crystal	symmetry	method	result	experiment
calcium manganese nitride Ca$_3$MnN$_3$	#63	DFT-HSE06	ion-clamped dielectric constant 6.32; n 2.51; birefringence 0.271; reflectivity below the band gap 0.186; electronic polarizability α$_e$ 16.2 Å³ per formula unit	-
CaMgNiF6	P-31c	DFT-HSE06	ion-clamped dielectric constant 2.07; n 1.44; birefringence 0.018; reflectivity below the band gap 0.032; electronic polarizability α$_e$ 7.10 Å³ per formula unit	-
PbV2O6	C2/m	r2SCAN and r2SCAN+rVV10	ion-clamped dielectric constant 5.20; ionic contribution to the dielectric constant 16.0; n 2.28; birefringence 0.138; reflectivity below the band gap 0.152; electronic polarizability α$_e$ 17.2 Å³ per formula unit	-
PbZrO3	Pbam	DFT-HSE06	ion-clamped dielectric constant 5.25; lowest zone-centre optical mode frequency 26 cm-1; maximum phonon frequency ω$_{max}$ at Γ (with NAC) 789 cm-1	electronic permittivity = 4.8
Cu$_2$InBS$_4$	#82	DFT-r2SCAN	ion-clamped dielectric constant 7.72; ionic contribution to the dielectric constant 2.55; n 2.78; birefringence 0.020; reflectivity below the band gap 0.222; electronic polarizability α$_e$ 23.1 Å³ per formula unit	-
thallium gold sulfide Tl$_2$Au$_4$S$_3$	#59	DFT-r2SCAN	ion-clamped dielectric constant 9.66; ionic contribution to the dielectric constant 9.81; n 3.11; birefringence 0.269; reflectivity below the band gap 0.263; electronic polarizability α$_e$ 39.3 Å³ per formula unit	-
magnesium orthotellurate (Mg$_3$TeO$_6$)	#148	DFT-r2SCAN	ion-clamped dielectric constant 3.12; ionic contribution to the dielectric constant 5.58; n 1.77; birefringence 0.014; reflectivity below the band gap 0.077; electronic polarizability α$_e$ 10.9 Å³ per formula unit	-
K$_2$CdSb(SH)S$_3$	#2	r2SCAN and r2SCAN+rVV10	ion-clamped dielectric constant 4.21; ionic contribution to the dielectric constant 3.82; n 2.05; birefringence 0.226; reflectivity below the band gap 0.119; electronic polarizability α$_e$ 28.3 Å³ per formula unit	-